DFT results

Y3ScS6 in P2_1/m, #11, n-type carriers; HSE06 + SOC; Seebeck coefficient at 300 K (doping 1e+18 per cm³): -479 μV/K; Seebeck coefficient at 300 K (doping 1e+19 per cm³): -283 μV/K; Seebeck coefficient at 300 K (doping 1e+20 per cm³): -111 μV/K; Seebeck coefficient at 300 K (doping 1e+21 per cm³): -18 μV/K
RbZn(HSeO3)2Br in P2/c, #13, n-type carriers; HSE06 + SOC; Seebeck coefficient at 300 K (doping 1e+18 per cm³): -509 μV/K; Seebeck coefficient at 300 K (doping 1e+19 per cm³): -314 μV/K; Seebeck coefficient at 300 K (doping 1e+20 per cm³): -137 μV/K; Seebeck coefficient at 300 K (doping 1e+21 per cm³): -52 μV/K
TlScMo2O8 in P-3m1, #164, n-type carriers; HSE06 + SOC; Seebeck coefficient at 300 K (doping 1e+18 per cm³): -647 μV/K; Seebeck coefficient at 300 K (doping 1e+19 per cm³): -450 μV/K; Seebeck coefficient at 300 K (doping 1e+20 per cm³): -255 μV/K; Seebeck coefficient at 300 K (doping 1e+21 per cm³): -75 μV/K
PbSb2O6-type SrSb2O6 in P-31m, electrons; r2SCAN + SOC; Seebeck coefficient at 300 K (doping 1e+18 per cm³): -384 μV/K; Seebeck coefficient at 300 K (doping 1e+19 per cm³): -195 μV/K; Seebeck coefficient at 300 K (doping 1e+20 per cm³): -60 μV/K
calcium orthogermanate in Fddd, #70, holes in the valence band; r2SCAN + SOC; Seebeck coefficient at 300 K (doping 1e+18 per cm³): 658 μV/K; Seebeck coefficient at 300 K (doping 1e+19 per cm³): 460 μV/K; Seebeck coefficient at 300 K (doping 1e+20 per cm³): 271 μV/K; Seebeck coefficient at 300 K (doping 1e+21 per cm³): 125 μV/K
ErAlGe in Cmcm, #63, holes in the valence band; r2SCAN + SOC (remark: The undoped crystal's own electrons and holes change the coefficient by 10 μV/K or more up to 10²¹ per cm³ at 300 K, up to 10²¹ at 600 K and up to 10²¹ at 900 K, and the second set's often at heavier doping and lower temperature too. Those values hang on the overlap, and on giving electrons and holes the same relaxation time. r2SCAN can close a real gap); Seebeck coefficient at 300 K (doping 1e+18 per cm³): 7 μV/K; Seebeck coefficient at 300 K (doping 1e+19 per cm³): 7 μV/K; Seebeck coefficient at 300 K (doping 1e+20 per cm³): 7 μV/K; Seebeck coefficient at 300 K (doping 1e+21 per cm³): 7 μV/K
cubic perovskite rubidium lead fluoride, n-type carriers; HSE06 + SOC; Seebeck coefficient at 300 K (doping 1e+18 per cm³): -381 μV/K; Seebeck coefficient at 300 K (doping 1e+19 per cm³): -193 μV/K; Seebeck coefficient at 300 K (doping 1e+20 per cm³): -61 μV/K
CuScHfS4 in Imma, #74, n-type carriers; r2SCAN + SOC (remark: The undoped crystal's own electrons and holes change the coefficient by 10 μV/K or more up to 10¹⁸ per cm³ at 300 K, up to 10¹⁹ at 600 K and up to 10¹⁹ at 900 K, and the second set's often at heavier doping and lower temperature too. Those values hang on the gap, and on giving electrons and holes the same relaxation time. r2SCAN usually makes a gap too narrow. HSE06 gives these bands a gap of 0.89 eV); Seebeck coefficient at 300 K (doping 1e+18 per cm³): -270 μV/K; Seebeck coefficient at 300 K (doping 1e+19 per cm³): -125 μV/K; Seebeck coefficient at 300 K (doping 1e+20 per cm³): -43 μV/K